First-principles data

U3Ni5Al19 (Cmcm)
functional: r2SCAN meta-GGA
magnetic moment: 0.00 μB/formula unit